Formula, Symmetry, Case, Theory, Remark, Result
VHgAgO4, C2, free holes, HSE06 with spin–orbit coupling, -, "Seebeck coefficient (1e+18 cm⁻³ doping, 900 K) 770 uV/K; Seebeck coefficient (1e+19 cm⁻³ doping, 900 K) 572 uV/K; Seebeck coefficient (1e+20 cm⁻³ doping, 900 K) 374 uV/K; Seebeck coefficient (1e+21 cm⁻³ doping, 900 K) 178 uV/K"
GaCuTeSe, Cc, (010) slab, r2SCAN+rVV10, -, surface ionization potential (IP) 5.09 eV
Cu3PS4, I-42m, -, DFT-r2SCAN, -, effective mass of electrons 0.70 m_e
WCs2O4, Pnma, -, DFT-HSE06, -, mean atomic volume 24.5 Å³/atom
RuBa3LiO6, R-3c, -, DFT-r2SCAN, -, effective mass of electrons 11.00 m_e
In4PdRhBa2, Amm2, -, DFT-r2SCAN, -, V_zz(Rh) 8.07 ×10²¹ V/m²; Rh quadrupolar asymmetry parameter η_Q 0.20; V_zz(Pd) 9.50 ×10²¹ V/m²; Pd quadrupolar asymmetry parameter η_Q 0.06; absolute value of the nuclear quadrupole coupling constant of palladium 152 MHz; highest NQR transition frequency for Pd 45.4 MHz
Pt/diamond(111) Schottky contact, -, -, DFT-r2SCAN, -, interfacial energy σ 2.94 J m⁻²
MgYLa, I4mm, -, DFT-r2SCAN, -, lanthanum site moment 0.19 μB; yttrium site moment 0.21 μB; magnesium site moment -0.05 μB
RhTlCsF6, P312, -, DFT-r2SCAN, -, m_e* (∥ ab) 34 m_e
ScYCTe, P-3m1, -, DFT-r2SCAN, -, DOS at the Fermi level (SOC included) 0.14 per eV per atom
ZnCdMgO3, Imm2, -, DFT-PBEsol, doubtful, static ε_r 9.5
film of CdTe(110) on Pb2O3(100), -, -, r2SCAN+rVV10, -, work of separation 0.31 J m⁻²; shortest distance across the interface 2.27 Å; interfacial dipole shift 1.02 eV